r²SCAN predicts that CaZn2Ga4 (C2/m) has an interband ε2 (0.5 eV) of 29, an interband ε2 (0.75 eV) of 40, an interband ε2 (1 eV) of 47, an interband ε2 (1.25 eV) of 47, an interband ε2 (1.5 eV) of 48 and an interband ε2 (2 eV) of 36.
r2SCAN+rVV10 gives BaTiSe3 (C2221) an interband ε2 (0.5 eV) of 6.7, an interband ε2 (0.75 eV) of 13, an interband ε2 (1 eV) of 4.6, an interband ε2 (1.25 eV) of 2.9, an interband ε2 (1.5 eV) of 4.1 and an interband ε2 (2 eV) of 9.5.
r²SCAN gives orthorhombic La₇Co₂In₂ (Cmmm, no. 65) an interband ε2 (3 eV) of 13 and an interband ε2 (5 eV) of 6.1.
r²SCAN predicts that tetragonal Hf₂RhZn (P4/mmm, no. 123) has an interband ε2 (3 eV) of 13 and an interband ε2 (5 eV) of 10.
r²SCAN gives cubic PdTi₂S₄ (Fd3̄m, no. 227) an interband ε2 (0.5 eV) of 41, an interband ε2 (0.75 eV) of 20, an interband ε2 (1 eV) of 25, an interband ε2 (1.25 eV) of 19, an interband ε2 (1.5 eV) of 16 and an interband ε2 (2 eV) of 18.
r2SCAN+rVV10 gives orthorhombic BaAg₂TeSe₄ (I222, no. 23) an interband ε2 (0.5 eV) of 3.1, an interband ε2 (0.75 eV) of 4.3, an interband ε2 (1 eV) of 4.7, an interband ε2 (1.25 eV) of 9.4, an interband ε2 (1.5 eV) of 13 and an interband ε2 (2 eV) of 10.
r²SCAN predicts that TiV5C6 (C2/m) has an interband ε2 (3 eV) of 15 and an interband ε2 (5 eV) of 14.
r²SCAN gives tetragonal Y₂Pt₄CuGe₃ (P4̄m2, no. 115) an interband ε2 (0.5 eV) of 51, an interband ε2 (0.75 eV) of 44, an interband ε2 (1 eV) of 28, an interband ε2 (1.25 eV) of 22, an interband ε2 (1.5 eV) of 19 and an interband ε2 (2 eV) of 13.